Computed values

La2In3Sn3 (space group Pmmm, #47) / r²SCAN / L* 87 / a* 0.00 / CIE b* 5 / CIELAB chroma 5
Y2ScCu3Ga4 (space group P-4m2, #115) / r²SCAN / L* 81 / a* -1 / CIE b* 14 / CIELAB chroma 14